r²SCAN with HSE06 band edges predicts that the H-terminated diamond(100)–WIr3 interface (remark: this method failed its lab check) has an n-SBH of 4.87 eV and a p-SBH of 0.43 eV.
r²SCAN+rVV10 with HSE06 band edges predicts that BaO-ended BaTiO3(001) with an Ir(001) overlayer (remark: the interface didn't stay intact) has an n-SBH of 1.56 eV.
r²SCAN with HSE06 band edges gives the H-terminated diamond(111)–CaSn3 interface (remark: this method failed its lab check) an n-SBH of 4.69 eV and a p-SBH of 0.60 eV.
r²SCAN with HSE06 band edges predicts that the Ge(100)–Sc5Sn3 interface (remark: this method failed its lab check) has an n-SBH of 0.31 eV and a p-SBH of 0.34 eV.
r²SCAN+rVV10 with HSE06 band edges gives a TiB2(10-11) (P6/mmm)/GeS(100) (Pnma) Schottky contact (remark: this method failed a lab check: a barrier's change between two metals on one substrate) an n-SBH of 0.99 eV and a p-SBH of 0.70 eV.
r²SCAN+rVV10 with HSE06 band edges gives 1L-MoS2/Al(110) (remark: this method failed a lab check: a barrier's change between two contacts, against spectra) an n-SBH of 0.322 eV and a p-SBH of 1.756 eV.
Experimentally, Ti on GaP has a Schottky barrier for electrons of 1.12 eV (300 K, n-type, highest reported value) and a Schottky barrier for holes of 1.03 eV ((110) face, laterally homogeneous, image-force corrected, I/V). r²SCAN with HSE06 band edges gives the GaP(100)–Ti interface (remark: this method failed a lab check: a barrier's change between two contacts on one III–V crystal; this method failed a lab check: a barrier's change between two nitrides or other such compounds on Si or Ge) an n-SBH of 1.06 eV and a p-SBH of 1.18 eV.
r²SCAN with HSE06 band edges predicts that PtGe on Si(001) has an n-SBH of 0.55 eV and a p-SBH of 0.57 eV.
r²SCAN with HSE06 band edges predicts that the β-Ga2O3(100)–ZrB2 interface (remark: this method failed its lab check) has an n-SBH of 0.18 eV and a p-SBH of 4.00 eV.
r²SCAN+rVV10 with HSE06 band edges predicts that a Bi(0001) (R-3m)/CuAlS2(110) (I-42d) Schottky contact (remark: this method failed a lab check: a barrier's change between two metals on one substrate) has an n-SBH of 1.53 eV and a p-SBH of 1.60 eV.
r²SCAN+rVV10 with HSE06 band edges predicts that an YSi2(001) (I41/amd)/InPO4(010) (Cmcm) Schottky contact (remark: this method failed a lab check: a barrier's change between two metals on one substrate) has an n-SBH of 1.11 eV and a p-SBH of 3.41 eV.
r²SCAN+rVV10 with HSE06 band edges gives a Sn(100) (I41/amd)/Cs2PtC2(10-10) (P-3m1) Schottky contact (remark: this method failed a lab check: a barrier's change between two metals on one substrate) an n-SBH of 1.47 eV and a p-SBH of 0.04 eV.
r²SCAN with hybrid band edges gives the 4H-SiC–a-Mg2Ta2O7 interface (remark: a learned potential made the glass; this method failed a lab check: barrier for electrons) a conduction band lineup (insulator measured from the semiconductor) of 0.612 eV.
r²SCAN with HSE06 band edges predicts that ZrNi on Si(111) (remark: this method failed its lab check) has an n-SBH of 0.30 eV and a p-SBH of 0.82 eV.
r²SCAN+rVV10 with HSE06 band edges predicts that R-3m PdCoO2(0001) on P63/mmc MoSe2(0001) (remark: this method failed a lab check: a barrier's change between two metals on one substrate) has an n-SBH of 0.51 eV and a p-SBH of 0.89 eV.
r²SCAN with HSE06 band edges predicts that the c-BN(110)–PdZn interface (remark: this method failed its lab check) has an n-SBH of 2.40 eV and a p-SBH of 3.38 eV.
r²SCAN+rVV10 with HSE06 band edges predicts that a Ti5Se4(100) (I4/m)/ZrO2(111) (Fm-3m) Schottky contact (remark: this method failed a lab check: a barrier's change between two metals on one substrate) has an n-SBH of 0.262 eV and a p-SBH of 4.73 eV.
r²SCAN+rVV10 with HSE06 band edges gives LaOBr(001) with a Ru(0001) overlayer an n-SBH of 1.56 eV.
r²SCAN with HSE06 band edges predicts that the SiGe(110)–NbPt2 interface (remark: this method failed its lab check) has an n-SBH of 0.80 eV and a p-SBH of 0.24 eV.
r²SCAN+rVV10 with HSE06 band edges predicts that a Tb(0001) (P63/mmc)/In4Sn3O12(01-1) (P-1) Schottky contact (remark: this method failed a lab check: a barrier's change between two metals on one substrate; 4f levels left out) has an n-SBH of -0.42 eV and a p-SBH of 3.20 eV.
r²SCAN+rVV10 with HSE06 band edges gives AlN(10−10) with a Ga(010) overlayer an n-SBH of 2.57 eV.
r²SCAN with HSE06 band edges predicts that Ti5Ge3 on AlGaN2(0001) (remark: this method failed its lab check) has an n-SBH of 1.05 eV and a p-SBH of 3.13 eV.
r²SCAN+rVV10 with HSE06 band edges gives 1L-SnS/Cu(111) (remark: this method failed a lab check: a barrier's change between two contacts, against spectra) an n-SBH of 0.891 eV and a p-SBH of 1.247 eV.
r²SCAN+rVV10 with HSE06 band edges gives a V(110) (Im-3m)/CuBr(100) (F-43m) Schottky contact (remark: this method failed a lab check: a barrier's change between two metals on one substrate) an n-SBH of 1.27 eV and a p-SBH of 0.917 eV.